DFT results

We ran r2SCAN+rVV10 on a RuAl (110)/CaO (001) stack and found that its interlayer distance at the interface is 2.45 angstrom.
We ran r²SCAN on orthorhombic strontium cobalt gallium nitride SrCo2GaN (Cmcm) and found that its occupation n_2p per N atom is 4.3 and its N 2p-band center vs. EF (occupied states) is -4.28 eV.
When Sr2CoAuP (P4/mmm) is calculated with PET-OMat-S (machine-learned potential), the lowest ω_opt(Γ) (< 0 if imaginary) is -43.98 1/cm.
When monoclinic calcium yttrium telluride CaY5Te6 (C2/m) is calculated with r2SCAN+rVV10, the dNN(Ca–Te) is 3.07 angstrom and the dNN(Y–Te) is 3.07 angstrom.
When Ni2Pd3Cu2Au (P4mm) is calculated with r²SCAN, the maximum local magnetic moment is 1.04 μB, the magnetisation μ0M is 0.26 T, the absolute value of the spin polarization at EF is 48 % and the energy change from FM to the most stable non-FM ordering is 14 meV per magnetic atom.
When tetragonal FeCo4Zn2Sn intermetallic (P4/mmm) is calculated with LDA, the mL (most magnetic element) is 0.058 μB, the Hill-averaged Poisson ratio is 0.333, the polycrystalline P-wave velocity is 5.703 km s⁻¹, the aggregate shear-wave velocity VS is 2.852 km s⁻¹ and the Debye temperature from elastic constants is 421.2 K.
We ran r²SCAN on AlC2P (Pmc21) (temperature: 300, grain: 20) and found that its c-axis κ_lat at room temperature from first-principles Boltzmann transport (r²SCAN) is 257.19 W/(m K).
We ran the study of doping limits (r2SCAN, against HSE06's band edges) on Sc2TiO5 (Cmc21) and found that its n-type doping limit below the conduction band minimum is 0.49 eV and its p-type Fermi-level pinning energy above the valence-band maximum is 2.62 eV.